First-principles data

Task: estimate the LAK result for ScW2B6 in P6/mmm, hexagonal.
Answer: conventional cell volume 81.35 Å³ and number of formula units Z 1

Task: estimate the r2SCAN+U result for Ca2CoF6 in P21/c, monoclinic.
Answer: conventional cell volume (Z = 2) 247.3 Å³ and volume per atom 13.74 Å³

Q: What does HISS+SOC give for MoCo2 in Cmcm, orthorhombic?
A: The conventional cell volume is 143.3 Å³ and the number of atoms in the cell is 12.

Q: What does r2SCAN+D3(BJ)-ATM give for MgZr3Rh4 in R-3m, rhombohedral?
A: The conventional cell volume (hexagonal axes, 24 atoms) is 407.5 Å³.